DFT results

Within r²SCAN+rVV10, orthorhombic Sr2ZnSnSe5 in Cmc21 is found to have a heat of formation of -1.36 eV atom⁻¹.